{"compound": "CsAu3Te3", "space_group": "Pm-3n", "method": "r²SCAN+rVV10", "total magnetic moment per atom [Bohr magnetons per atom]": 0.00}
{"compound": "Y2CuFeO5", "space_group": "P31m", "method": "r²SCAN+U", "total magnetic moment per atom [Bohr magnetons per atom]": 0.00}